{"formula": "triclinic Bi3Ge5BTeO18", "sg": "No. 1", "xc": "r²SCANh", "unit-cell volume (28 atoms) [Å³]": 393.1}
{"formula": "Li2Ga2SiS6", "sg": "Cc", "xc": "DFT-PBEsol", "unit-cell volume (44 atoms) [Å³]": 889.0}
{"formula": "cubic SnCo4U", "sg": "No. 216", "xc": "DFT-PBEsol", "unit-cell volume (24 atoms) [Å³]": 322.7}
{"formula": "orthorhombic VHfO4", "sg": "No. 65", "xc": "DFT-PBE", "unit-cell volume (12 atoms) [Å³]": 136.6, "volume per atom [Å³]": 11.38}